Calculated properties

SrAu2O4 [I41/a], O vacancy, in equilibrium with the phases into which the crystal would decompose by r2SCAN with HSE06 band edges -> E_f(q = 0, EF = E_VBM) 1.34 eV, E_f(q = -1, EF = E_VBM) 3.81 eV, E_f(q = -2, EF = E_VBM) 6.93 eV
rhombohedral Eu3As2S8 [No. 167] by r2SCAN+rVV10 -> mean onsite force constant of the europium atoms 72 N/m, mean onsite force constant of the arsenic atoms 301 N/m, mean onsite force constant of the sulfur atoms 107 N/m
Rb2AgBi [Cmcm] by r2SCAN+rVV10 -> ⟨V_Bader⟩(Rb) 32.1 Å3, ⟨V_Bader⟩(Ag) 35.9 Å3, ⟨V_Bader⟩(Bi) 53.6 Å3
hexagonal YScSi4CN6 [No. 186] by r²SCAN (remark: has imaginary modes) -> ε_inf 5.63, refraction index 2.37, optical birefringence 0.071, sub-bandgap reflectance 0.166, electronic polarizability volume 21.2 Å³ per formula unit, maximum polar LO phonon wavenumber 1009 cm^-1
amorphous Fe79P21 by r²SCAN (remark: a learned potential made the glass) -> density 7.109 g/cm³, mean coordination number (MCN) 12.249, mean bond length ⟨d⟩ 2.566 Å, ΔEf -0.113 eV per atom
orthorhombic Ge2ON2 [No. 44] by HSE -> enthalpy of formation -0.6 eV per atom
trigonal Bi2Mg4O9 [No. 165], vacancy on the magnesium sublattice (V_Mg), site 4d at 1/3 2/3 0.31 by r2SCAN with HSE06 band edges (remark: further charges may be stable) -> number of unpaired electrons in the +3 charge state 1, number of unpaired electrons in the +2 charge state 0.00, number of unpaired electrons in the +1 charge state 1, number of unpaired electrons in the -1 charge state 1, number of unpaired electrons in the -2 charge state 0.00
rhombohedral MnIn2TiO6 [No. 146], at 600 K by r2SCAN+U -> median mean free path of heat carriers 25 nm, median group velocity of heat-carrying phonons 3.1 km s⁻¹, median relaxation time τ of the heat carriers 6.8 ps
double perovskite La2ZnIrO6, (100) face by r²SCAN -> surface energy 1.3 J/m2
cubic Nb3V [No. 225] by r²SCAN -> enthalpy of formation 0.0 eV per atom
orthorhombic ScSbTe3 [No. 62], tellurium antisite on the antimony site (Te_Sb), in the growth that favours it most by r2SCAN+rVV10 with HSE06 band edges -> defect formation energy at mid-gap 0.85 eV
tetragonal Mg2HgZn2Se5 [No. 119] by PET-MAD-S 1.6 (machine-learned potential) -> lowest optical phonon frequency at Γ (imaginary shown as negative) 27.86 cm^-1
tetragonal K2SrMgBi2 [No. 115] by MS-B86bl -> effective mass of electrons 0.10 mₑ
trigonal Tl2SnAs2O6 [No. 164] by r2SCAN+rVV10 -> enthalpy of formation -1.4 eV per atom
TaNbW2 [Pmmm], +1.5% biaxial strain in the (001) plane by rSCAN -> density of electronic states g(E) within roughly 0.2 eV on either side of the Fermi level 0.713 states/eV per atom, Fermi velocity averaged over the Fermi surface 6.545 10⁵ m/s
cubic Mo4RhPt [No. 216], on the lattice of Cr4RhPt by r²SCAN -> density of electronic states g(E) within roughly 0.2 eV on either side of the Fermi level 0.620 states/eV per atom